Simulation summary

ZnLiB2 in No. 187
functional: DFT (PBE)
volume of the unit cell: 41.76 Å³
number of formula units Z: 1

SrReO4 in Ama2
functional: DFT (r2SCAN)
volume of the unit cell (24 atoms): 325.7 Å³

Cr2LaSiGeC in No. 99
functional: DFT (r2SCAN)
volume of the unit cell: 92.25 Å³
number of atoms in the cell: 6
volume per atom: 15.38 Å³

MoTaC2 in P63/mmc
functional: DFT (PBEsol)
volume of the unit cell: 86.27 Å³
number of atoms in the cell: 8
volume per atom: 10.78 Å³

Ga7Co8Ge5 in No. 156
functional: DFT (r2SCAN)
volume of the unit cell: 265.6 Å³
number of formula units Z: 1

Sn2Hg2Ag4Se3S5 in No. 1
functional: DFT (PBEsol)
volume of the unit cell: 402.4 Å³
number of formula units Z: 1

Sc3AlInN5 in Cm
functional: DFT (PBEsol)
volume of the unit cell: 218.0 Å³
number of atoms in the cell: 20

W4CrNbCN5 in No. 6
functional: r²SCAN+rVV10
volume of the unit cell: 121.4 Å³
number of formula units Z: 1
volume per atom: 10.12 Å³